| crystal | space group | case | theory | remark | electronic heat capacity coefficient γ [mJ/(mol K²)] |
|---|---|---|---|---|---|
| VNi5As | P4/mmm, tetragonal | - | PBEsol+DMFT | - | 32.767 |
| HfTiCoIn | P4mm, tetragonal | +2% [110] uniaxial strain | PBEsol+DMFT | - | 12.516 |
| (100) RhAg2F8 surface | C2/m, monoclinic | film thickness 14.5 Å | PBEsol+DMFT | - | 39.21 |
| Cr2Mn | Cmcm, orthorhombic | - | PBEsol+DMFT | - | 13.383 |
| LaMn2Al2C | P4/mmm, tetragonal | - | PBEsol+DMFT | doubtful: the result may owe much to the strain of another method's geometry | 43.392 |
| ordered Zr0.4Ti0.6O | C2/m, monoclinic | - | PBEsol+DMFT | - | 2.696 |
| SnHfMoS6 | P3m1, trigonal | - | PBEsol+DMFT | - | 8.667 |
| TiAg2 | P6/mmm | - | PBEsol+DMFT | - | 7.455 |
| TaNb2WC4 | R-3m, rhombohedral | R-3m site ordering, fraction of unlike pairs = 40% | PBEsol+DMFT | - | 6.144 |
| WMoIrAl | Pmmm, orthorhombic | - | PBEsol+DMFT | - | 4.920 |
| MoSe3 | P6322, hexagonal | - | PBEsol+DMFT | doubtful: the cell's symmetry or starting geometry may have kept it from a lower structure | 5.340 |
| Pd3Pt2Ni3 | R3m | at 16 GPa | PBEsol+DMFT | - | 62.992 |
| TaRu2Ge | Fm-3m | - | PBEsol+DMFT | - | 13.540 |
| LiNi2P2 | I4/mmm, tetragonal | (001)-plane biaxial strain: +4.5%, cell clamped out of plane | PBEsol+DMFT | - | 7.800 |
| MgCuZn2Se4 | I-42m | +2% uniaxial strain along [100] | PBEsol+DMFT | - | 10.336 |
| CaRhCoP2 | I-4m2, tetragonal | under biaxial strain of +1.5% in the (100) plane | PBEsol+DMFT | - | 10.300 |